{"compound": "TaV", "space_group": "R-3m, No. 166", "method": "r²SCAN+rVV10", "total magnetic moment [μB per formula unit]": 0.00}
{"compound": "Li₂VSb", "space_group": "I4/mmm, No. 139", "method": "DFT-PBE", "magnetic moment [μB/formula unit]": 0.00}
{"compound": "RbLaTiO₄", "space_group": "P4/nmm, No. 129", "method": "DFT-r2SCAN", "net moment [μB/formula unit]": 0.00}
{"compound": "orthorhombic Ba₂In₂O₅", "method": "r²SCANh", "total moment μ_tot [μB per formula unit]": 0.00}